- Ni6GeSb [Fm-3m]: r2SCAN unit-cell volume (Z = 4) 380.5 Å³
- B2 HfCo [Pm-3m]: PBE cell volume V (2 atoms) 31.59 Å³
- BaTiTeO6 [P312]: r2SCAN unit-cell volume 136.3 Å³, number of atoms in the cell 9
- Cr2SiO4 (chromous orthosilicate) [Fddd]: LDA (remark: it relaxed far from the starting structure) unit cell volume (56 atoms) 570.1 Å³
- BaHgO2 [R-3m]: PBE volume of the conventional unit cell (hexagonal axes) 293.9 Å³, number of atoms in the cell 12
- Li5ZnSnSb [R3m]: r2SCAN+rVV10 conventional cell volume (hexagonal axes, 24 atoms) 409.4 Å³
- RhCu [P-6m2]: PBE cell volume V 26.58 Å³, number of atoms in the cell 2
- LaYPdZn [F-43m]: SOGGA unit-cell volume (Z = 4) 363.1 Å³
- NaH2As3O9 [P-1]: r2SCAN+rVV10 unit-cell volume 339.6 Å³, number of formula units Z 2
- Ga4P2AsSb [Cm]: PBEsol conventional cell volume 363.2 Å³, number of formula units Z 2, volume per atom 22.70 Å³
- PtPdZn2 [Pmmm]: PBEsol unit cell volume (Z = 1) 55.15 Å³
- Ag4HgI6 [Cc]: r2SCAN conventional cell volume 1630 Å³, number of atoms in the cell 44
- RuWO5 [I4mm]: HSE06 (remark: doubtful) volume of the unit cell (14 atoms) 235.1 Å³
- BaAl2O4 (barium aluminum oxide) [P6322]: LDA unit cell volume (Z = 2) 200.9 Å³
- KMgZnSbTe [Pnma]: HSE06+D3 volume of the conventional unit cell (20 atoms) 568.0 Å³
- Cu2Si2O5 [P2/c]: r2SCAN+U+rVV10 cell volume V (Z = 4) 498.6 Å³
- CdS (cadmium monosulfide) [P3m1]: HSE06 conventional cell volume 510.9 Å³, number of atoms in the cell 20, volume per atom 25.55 Å³
- PbSe2 (lead diselenide) [I4/mcm]: r2SCAN unit cell volume 327.4 Å³, number of atoms in the cell 12
- Ir6Ge [P4/mmm]: r2SCAN conventional cell volume 104.9 Å³, number of atoms in the cell 7
- Mg4IrAg3 [P4/mmm]: r2SCAN conventional cell volume (Z = 1) 136.7 Å³
- SiTe2 (silicon ditelluride) [I-42d]: OFR2 unit cell volume (Z = 4) 395.7 Å³
- Cs4LaAc3Se8 [R-3m]: r2SCAN+rVV10 unit cell volume (hexagonal axes) 1804 Å³, number of atoms in the cell 48
- InSiSe3 [R-3]: HSE06+D3 unit-cell volume (hexagonal axes, Z = 6) 706.5 Å³
- alpha′-aluminum trihydride: r2SCAN cell volume V 468.0 Å³, number of formula units Z 12, volume per atom 9.750 Å³